According to WC, AuInTi (F-43m) has a minimum optical phonon frequency ω_min at the Γ point (imaginary modes negative) of 173.3 cm^-1.

At the PBEsol level, BaLu2Se5Zn (I4/mcm) shows a minimum optical phonon frequency ω_min at the Γ point (imaginary modes negative) of 51.02 cm^-1.